Calculated properties

## K2LiAsO3 (Pbca, No. 61), temperature: 300
Boltzmann equation in PET-MAD, on a structure that the potential relaxed and DFT didn't results
mean width of the phonons, as a share of their frequency, at 300 K by the Boltzmann equation in a learned potential: 16.20 %

## Cd2Sn2Sb3P (C2, No. 5), temperature: 300
Boltzmann equation in PET-MAD, on a structure that the potential relaxed and DFT didn't results
mean width of the phonons, as a share of their frequency, at 300 K by the Boltzmann equation in a learned potential: 1.36 %
share of the lattice thermal conductivity that is tunnelling between modes at 300 K by the Boltzmann equation in a learned potential: 1.09 %
share of the heat-carrying phonons' scattering that is by four-phonon collisions at 300 K by the Boltzmann equation in a learned potential: 12.8 %
free path beyond which half of the heat is carried at 300 K by the Boltzmann equation in a learned potential: 188.9 nm

## beryllium chromite (Fd-3m, No. 227), temperature: 300
Boltzmann equation in PET-OMat, on a structure that the potential relaxed and DFT didn't results
mean width of the phonons, as a share of their frequency, at 300 K by the Boltzmann equation in a learned potential: 0.53 %
share of the lattice thermal conductivity that is tunnelling between modes at 300 K by the Boltzmann equation in a learned potential: 2.11 %
share of the heat-carrying phonons' scattering that is by four-phonon collisions at 300 K by the Boltzmann equation in a learned potential: 3.3 %
free path beyond which half of the heat is carried at 300 K by the Boltzmann equation in a learned potential: 64.6 nm